r²SCAN predicts that Ba3MgIr2O9 (P-3m1) has a density of states at the Fermi level with spin-orbit coupling of 0.23 per eV per atom.
r2SCAN+rVV10 predicts that Y₆AlBi₂ (P6̄2m, #189) has a density of states at the Fermi level with spin-orbit coupling of 0.71 per eV per atom.
r²SCAN predicts that V₂CoPt₂ (C2/m, #12) has a density of states at the Fermi level with spin-orbit coupling of 0.68 per eV per atom and a cohesion energy calculated with SO coupling of 5.26 eV/atom.
r2SCAN+rVV10 predicts that CoPdTe₄ (P2/m, #10) has a density of states at the Fermi level with spin-orbit coupling of 0.33 per eV per atom.